Zr2PdZn6 (#164)
functional: DFT-r2SCAN
colour CIELAB (L*): 78
colour CIELAB (a*): 3
colour CIELAB (b*): 2
colour CIELAB (C*): 3

Ti5VZn2 (#139)
functional: DFT-r2SCAN
colour CIELAB (L*): 77
colour CIELAB (a*): -1
colour CIELAB (b*): 3
colour CIELAB (C*): 3

Co2PtTe4 (#227)
functional: DFT-r2SCAN
colour CIELAB (L*): 76
colour CIELAB (a*): -2
colour CIELAB (b*): 3
colour CIELAB (C*): 4

La2C2F (#15)
functional: DFT-r2SCAN
colour CIELAB (L*): 72
colour CIELAB (a*): -7
colour CIELAB (b*): 13
colour CIELAB (C*): 15

MgHfCoPt (#216)
functional: DFT-r2SCAN
colour CIELAB (L*): 76
colour CIELAB (a*): -4
colour CIELAB (b*): 4
colour CIELAB (C*): 5

AgZn2 (#227)
functional: DFT-r2SCAN
colour CIELAB (L*): 86
colour CIELAB (a*): 0.00
colour CIELAB (b*): 0.00
colour CIELAB (C*): 1

FePdAu (#107)
functional: DFT-r2SCAN
colour CIELAB (L*): 81
colour CIELAB (a*): -1
colour CIELAB (b*): 3
colour CIELAB (C*): 3

Ca3ZnAl3Ge2 (#189)
functional: DFT-r2SCAN
colour CIELAB (L*): 81
colour CIELAB (a*): 1
colour CIELAB (b*): 1
colour CIELAB (C*): 1

Y3Ni2Sn7 (Cmmm)
functional: DFT-r2SCAN
colour CIELAB (L*): 80
colour CIELAB (a*): 1
colour CIELAB (b*): -1
colour CIELAB (C*): 2

ZrNbAu2Ge4 (P4mm)
functional: DFT-r2SCAN
colour CIELAB (L*): 81
colour CIELAB (a*): 0.00
colour CIELAB (b*): 4
colour CIELAB (C*): 4

La2Ir4Ga3Ge (#115)
functional: DFT-r2SCAN
colour CIELAB (L*): 78
colour CIELAB (a*): 2
colour CIELAB (b*): 1
colour CIELAB (C*): 3

MgRh3Zn2 (P4/mmm)
functional: DFT-r2SCAN
colour CIELAB (L*): 74
colour CIELAB (a*): 1
colour CIELAB (b*): -4
colour CIELAB (C*): 4